Calculated properties

When CuTlTe2 (I-42d) is calculated with SevenNet-0 (machine-learned potential), the unit cell volume (16 atoms) is 517.2 Å³.
We ran DFT (r2SCAN) on Nb3Ir2SnO (Fd-3m) and found that its unit cell volume is 1730 Å³ and its number of formula units Z is 16.
When Ge₉Si (R3m) is calculated with DFT (LDA), the unit cell volume (hexagonal axes) is 658.8 Å³ and the number of atoms in the cell is 30.
When Lu₂Ga (I4/mmm) is calculated with SCAN, the unit cell volume is 138.8 Å³ and the number of atoms in the cell is 6.
We ran r2SCAN+rVV10 on indium sulfide bromide (P2₁/c) and found that its unit-cell volume is 319.0 Å³, its number of formula units Z is 4 and its volume per atom is 26.58 Å³.
We ran DFT (r2SCAN) on Mn5FeCo4 (P4/mmm) (remark: doubtful) and found that its unit-cell volume is 115.9 Å³ and its number of formula units Z is 1.
When VAg₃Au (Cmcm) is calculated with BEEF-vdW (remark: not the ground state; doubtful), the unit cell volume is 349.3 Å³ and the number of atoms in the cell is 20.
When MgScZr₂ (P4mm) is calculated with DFT (PBEsol), the unit-cell volume (Z = 1) is 89.69 Å³ and the volume per atom is 22.42 Å³.